MoCl (R-3m) by PBE+D3(BJ) => volume of the conventional unit cell (hexagonal axes) 204.2 Å³, number of atoms in the cell 12, volume per atom 17.01 Å³
Hf1 S2 Se2 Sn1 (No. 8) by optB88-vdW => volume of the conventional unit cell 615.6 Å³, number of formula units Z 4, volume per atom 25.65 Å³
Hf1 O1 Y3 (No. 221) by MS-PBEl => volume of the conventional unit cell (Z = 1) 113.1 Å³
Pd3Al (Pm-3m) by WC => volume of the conventional unit cell 57.38 Å³, number of atoms in the cell 4
Ag1 Al5 Ti4 (No. 123) by MACE-MPA-0 (machine-learned potential) => volume of the conventional unit cell 161.3 Å³, number of atoms in the cell 10
Pb4 S2 Se1 Te1 (No. 12) by PBEsol => volume of the conventional unit cell (16 atoms) 450.4 Å³
In4N2PAs (Pmm2) by r2SCAN => volume of the conventional unit cell (8 atoms) 166.3 Å³, volume per atom 20.78 Å³
Ba2 Br3 Cl4 Cs4 I1 (No. 38) by r2SCAN => volume of the conventional unit cell 1322 Å³, number of atoms in the cell 28, volume per atom 47.21 Å³
Fe1 H6 Mg2 (No. 225) by PBEsol => volume of the conventional unit cell (Z = 4) 254.4 Å³
Ni1 Si1 (No. 59) by PBEsol => volume of the conventional unit cell 45.42 Å³, number of atoms in the cell 4
Au2 Pb1 Ti3 (No. 123) by HSE06 => volume of the conventional unit cell (6 atoms) 113.9 Å³, volume per atom 18.99 Å³
O3 Pb1 Sb1 (No. 221) by PBE => volume of the conventional unit cell 75.37 Å³, number of atoms in the cell 5